{"formula": "tetragonal InPdRhTi", "sg": "I-4m2", "xc": "DFT-r2SCAN", "colour CIELAB (L*)": 77, "colour CIELAB (a*)": 3, "colour CIELAB (b*)": -2, "colour CIELAB (C*)": 4}
{"formula": "CaInBi2", "sg": "P4/mmm", "xc": "r2SCAN+rVV10", "plasma frequency [eV]": 6.64, "rms Fermi velocity [×10⁵ m/s]": 11.1, "resistivity times mean free path [×10⁻¹⁶ Ω m²]": 13.1, "lowest plasma frequency [eV]": 5.05, "highest plasma frequency [eV]": 7.31, "resistivity times mean free path along best axis [×10⁻¹⁶ Ω m²]": 11.4}
{"formula": "Al2Se2S", "sg": "Imm2", "xc": "r2SCAN+rVV10", "volume [Å³/atom]": 24}
{"formula": "cubic CrNb3O12Sr4", "sg": "Im-3m", "xc": "r2SCAN+U", "interband ε2 (3 eV)": 0.82, "interband ε2 (5 eV)": 3.3}
{"formula": "orthorhombic Ca2PdPtSn4", "sg": "Amm2", "xc": "DFT-r2SCAN", "field gradient Vzz (Pd) [×10²¹ V/m²]": -1.84, "quadrupole coupling size (Pd) [MHz]": 29.3, "highest NQR line (Pd) [MHz]": 8.44}
{"formula": "Mg5Rh2Pd", "sg": "Pbam", "xc": "DFT-r2SCAN", "states at the Fermi level [per eV per atom]": 0.47}
{"formula": "orthorhombic Mg5Sb", "sg": "Cmmm", "xc": "DFT-r2SCAN", "remark": "metallic, and in good metals electrons carry most of the heat", "bulk over shear modulus": 2.34, "longitudinal sound speed [km/s]": 4.82, "transverse sound speed [km/s]": 2.52, "mean sound speed [km/s]": 2.82, "Debye temperature [K]": 297, "minimum lattice thermal conductivity [W/(m K)]": 0.69}
{"formula": "tetragonal Mn8Pt", "sg": "I4/mmm", "xc": "DFT (LDA)", "density of states within about 0.2 eV of the Fermi level [states/eV per atom]": 1.277}